DFT results

When Cd3Zn3SeTe5 in P3m1, No. 156 (+1% uniaxial deformation along [0001]) is calculated with DFT-PBEsol, the calculated band-gap energy is 0.22 eV. We ran r²SCAN + SOC on p-type conduction in silver magnesium titanium selenide Ag2MgTiSe4 in I-4, No. 82 (remark: The undoped crystal's own electrons and holes change the coefficient by 10 μV/K or more up to 10¹⁸ per cm³ at 900 K, and the second set's often at heavier doping and lower temperature too. Those values hang on the gap, and on giving electrons and holes the same relaxation time. r2SCAN usually makes a gap too narrow. HSE06 gives these bands a gap of 2.02 eV) and found that its Seebeck coefficient α for a doping density of 1e+18/cm³ at 600 K is 715 μV K⁻¹, its Seebeck coefficient α for a doping density of 1e+19/cm³ at 600 K is 517 μV K⁻¹, its Seebeck coefficient α for a doping density of 1e+20/cm³ at 600 K is 322 μV K⁻¹ and its Seebeck coefficient α for a doping density of 1e+21/cm³ at 600 K is 144 μV K⁻¹.